DFT results

P63/mmc Sc2O2S(0001) on R-3c TeO3(0001) / r2SCAN+rVV10 / work of separation 2.02 J/m² / shortest distance across 1.95 Å / interface dipole -3.24 eV